Within Boltzmann transport with scattering in proportion to the density of states (r2SCAN's bands fitted to HSE06's, with spin-orbit coupling), rhombohedral GaSi$_2$As in R3m is found to have a Seebeck coefficient with 10²⁰ electrons per cm³ at 300 K, with scattering in proportion to the density of states of -150 μV/K and a Seebeck coefficient with 10²⁰ holes per cm³ at 300 K, with scattering in proportion to the density of states of 32 μV/K.